Simulation summary

Compound  Space group  System  Functional  Remark  Result
Bi₂Eu₄O  I4/mmm  -  r2SCAN+rVV10  -  L* 64; a* value -1; b* (CIELAB color) -5; chroma (C*ab) 5
Ga₂Te₅  Cmc2₁  -  r2SCAN+D3(BJ)  -  CBM effective mass 0.30 m_e
Sc₃MgO  Pmmm  -  PBEsol  -  frequency of the lowest Γ-point optical mode (negative values denote imaginary frequencies) 158.6 cm⁻¹; e-ph coupling constant 0.215; electron mean free path at 300 K 7.452 nm
moganite (SiO₂)  C2/c  Hᵢ  HSE06  -  (-/+) charge transition level above the VBM 5.07 eV; (-/+) charge transition level below the CBM 2.70 eV
Zn₃Mn₄Cr₂N₃  C2/c  -  r2SCAN  -  density of states at the Fermi energy 0.29 per eV per atom
TiCaP₂O₆  P-1  -  r2SCAN+U  -  formation energy per atom -2.79 eV per atom
HHgCl₃  P-1  external pressure of 1.5 GPa  rVV10  -  average volume per atom 22.4 Å^3/atom
Sn₂Mg₅  Ibam  -  r2SCAN  metallic, and in good metals electrons carry most of the heat  bulk/shear modulus ratio 3.31; speed of longitudinal sound waves 4.20 km/s; sound velocity vT (shear mode) 1.95 km/s; vm 2.20 km/s; TD 230 K; minimum lattice contribution to the thermal conductivity 0.56 W/mK